First-principles data

Task: estimate the EAM (force field) result for hcp Ta (space group P63/mmc).
Answer: unit cell volume 36.79 Å³ and number of atoms in the cell 2

Q: What does PET-OMat-S (machine-learned potential) give for Al5C3N (space group P6_3mc)?
A: The unit cell volume (18 atoms) is 207.0 Å³.

Task: estimate the SevenNet-0 (machine-learned potential) result for Co3N (space group P6322).
Answer: unit cell volume 78.01 Å³, number of formula units Z 2 and volume per atom 9.752 Å³

Q: What does rev-vdW-DF2 give for K2GeBr6 (space group Fm-3m)?
A: The unit cell volume (36 atoms) is 1097 Å³.

Task: estimate the MACE-MPA-0+D3(BJ) (machine-learned potential) result for Sb4Se3Te3 (space group C2/m).
Answer: unit cell volume 578.8 Å³ and number of formula units Z 2

Q: What does SevenNet-l3i5+D3(BJ) (machine-learned potential) give for C12H24N2S2 (space group P-1)?
A: The unit cell volume (Z = 1) is 342.8 Å³.

Task: estimate the PET-OMAD-S (machine-learned potential) result for NaLiAl2Se4 (space group P4/mmm).
Answer: unit cell volume 151.5 Å³, number of atoms in the cell 8 and volume per atom 18.94 Å³

Task: estimate the PET-MAD-S 1.6 (machine-learned potential) result for Ti4C2SbP (space group P-6m2).
Answer: unit cell volume (8 atoms) 109.6 Å³ and volume per atom 13.69 Å³

Q: What does r²SCAN give for SrCu11Cd6AlGe5Te24 (space group P1)?
A: The unit cell volume is 1423 Å³ and the number of formula units Z is 1.

Task: estimate the r2SCANh result for Ca2RuH6 (space group Fm-3m).
Answer: unit cell volume 371.0 Å³, number of atoms in the cell 36 and volume per atom 10.31 Å³

Task: estimate the r²SCAN result for Co2WGe2 (space group I4/mmm).
Answer: unit cell volume (10 atoms) 132.6 Å³ and volume per atom 13.26 Å³

Task: estimate the r2SCAN+rVV10 result for LiBaSrCuO4 (space group Pmmm).
Answer: unit cell volume (Z = 1) 112.0 Å³ and volume per atom 14.00 Å³